crystal & space group & case & functional & remark & emission width at 300 K (electron capture at charge 0) [eV] \\
\hline
cesium sodium titanium oxide CsNaTiO₃ & Cmcm & V(Cs) center & r2SCAN with HSE06 band edges & further charges may be stable & 0.62 \\